[SevenNet-l3i5 (machine-learned potential)] Ba2MnO6Te (P4/mmm, No. 123), ordering with P4/mmm symmetry, 67% of pairs unlike: energy relative to the Fm-3m order = 61.43 meV/atom